Simulation summary

r2SCAN meta-GGA run on CmTaO₄ [No. 15] finished: energy above hull (E_hull) = 0.0 meV atom⁻¹, crystal binding energy relative to isolated atoms = 7.27 eV per atom, density = 10.39 g/cc, total magnetization = 0.00 μB per formula unit, ΔHf (incl. SOC) = -3.400 eV per atom
r2SCAN+U run on Cu₂FeCrO₄ [No. 164] finished: energy above hull (E_hull) = 8 meV atom⁻¹, density = 5.54 g/cc
r2SCAN meta-GGA run on RbAgRuF₆ [No. 149] finished: energy above hull (E_hull) = 33 meV atom⁻¹, crystal binding energy relative to isolated atoms = 3.79 eV per atom, density = 3.94 g/cc
r2SCAN meta-GGA run on K₄SnAs₂F₁₄ [No. 2] finished: energy above hull (E_hull) = 0.0 meV atom⁻¹, crystal binding energy relative to isolated atoms = 3.93 eV per atom, density = 3.42 g/cc, ΔHf (incl. SOC) = -2.753 eV per atom
r2SCAN meta-GGA run on KEuW₂O₈ [No. 15] finished: energy above hull (E_hull) = 0.0 meV atom⁻¹, crystal binding energy relative to isolated atoms = 6.09 eV per atom, density = 7.01 g/cc, ΔHf (incl. SOC) = -2.616 eV per atom
r2SCAN+U run on MgZn₆V₁₂O₂₄ [No. 1] finished: energy above hull (E_hull) = 81 meV atom⁻¹, density = 5.13 g/cc
r2SCAN+U run on MgFeRhO₄ [No. 91] finished: energy above hull (E_hull) = 0.0 meV atom⁻¹, density = 5.49 g/cc
r2SCAN meta-GGA run on MoSBr [No. 216] finished: energy above hull (E_hull) = 0.0 meV atom⁻¹, crystal binding energy relative to isolated atoms = 4.23 eV per atom, density = 5.48 g/cc
r2SCAN+U run on BaCr₄Sb₂O₁₂ [No. 87] finished: energy above hull (E_hull) = 0.0 meV atom⁻¹, density = 5.61 g/cc, ΔHf (incl. SOC) = -2.298 eV per atom
r2SCAN+U run on Ca8ZnCo3Si8O28 [P-4] finished: energy above hull (E_hull) = 13 meV atom⁻¹, density = 3.35 g/cc
r2SCAN+rVV10 run on BeICl [No. 12] finished: energy above hull (E_hull) = 30 meV atom⁻¹, crystal binding energy relative to isolated atoms = 3.37 eV per atom, density = 3.30 g/cc, ΔHf (incl. SOC) = -1.138 eV per atom
r2SCAN meta-GGA run on Eu(BF4)Cl [Pmn21] finished: energy above hull (E_hull) = 0.0 meV atom⁻¹, crystal binding energy relative to isolated atoms = 5.18 eV per atom, density = 4.55 g/cc
r2SCAN+rVV10 run on InVTe₂O₈ [No. 14] finished: energy above hull (E_hull) = 0.0 meV atom⁻¹, crystal binding energy relative to isolated atoms = 4.68 eV per atom, density = 5.48 g/cc, ΔHf (incl. SOC) = -1.726 eV per atom [observed: density = 5.391 g/cm³ (X-ray density)]
r2SCAN meta-GGA run on LiZnPS₄ [No. 82] finished: energy above hull (E_hull) = 0.0 meV atom⁻¹, crystal binding energy relative to isolated atoms = 3.40 eV per atom, density = 2.57 g/cc
r2SCAN+rVV10 run on K2AlP2S7 [C2/m] finished: energy above hull (E_hull) = 0.0 meV atom⁻¹, crystal binding energy relative to isolated atoms = 3.79 eV per atom, density = 2.24 g/cc
r2SCAN+U run on TlSrPuBr₆ [No. 163] finished: energy above hull (E_hull) = 29 meV atom⁻¹, density = 4.70 g/cc
r2SCAN+U+rVV10 run on CuSeO₃ [No. 11] finished: energy above hull (E_hull) = 40 meV atom⁻¹, density = 4.62 g/cc
r2SCAN+rVV10 run on Rb₂AgAlSb₂ [No. 72] finished: energy above hull (E_hull) = 5 meV atom⁻¹, crystal binding energy relative to isolated atoms = 2.80 eV per atom, density = 4.85 g/cc, ΔHf (incl. SOC) = -0.441 eV per atom
r2SCAN meta-GGA run on Na6AlF12 [R-3] finished: energy above hull (E_hull) = 32 meV atom⁻¹, crystal binding energy relative to isolated atoms = 3.78 eV per atom, density = 2.71 g/cc
r2SCAN meta-GGA run on B-type Dy₂Si₂O₇ (remark: 4f levels left out) finished: energy above hull (E_hull) = 0.0 meV atom⁻¹, density = 6.26 g/cc [observed: density = 6.06 g/cm³ (type B (triclinic), powder, 293 K, pycnometer)]
r2SCAN+rVV10 run on Rb₄NaCuO₂Se [No. 123] finished: energy above hull (E_hull) = 47 meV atom⁻¹, crystal binding energy relative to isolated atoms = 3.07 eV per atom, density = 3.49 g/cc
r2SCAN+rVV10 run on RbTlI₂ [No. 123] finished: energy above hull (E_hull) = 9 meV atom⁻¹, crystal binding energy relative to isolated atoms = 2.73 eV per atom, density = 5.82 g/cc, ΔHf (incl. SOC) = -1.157 eV per atom
r2SCAN+rVV10 run on Na3PaGe2Te6 [C2/m] finished: energy above hull (E_hull) = 17 meV atom⁻¹, crystal binding energy relative to isolated atoms = 3.54 eV per atom, density = 5.59 g/cc, ΔHf (incl. SOC) = -0.757 eV per atom
r2SCAN meta-GGA run on Er₃Au₃Sb₄ [No. 220] (remark: 4f levels left out) finished: energy above hull (E_hull) = 0.0 meV atom⁻¹, density = 11.04 g/cc, ΔHf (incl. SOC) = -0.895 eV per atom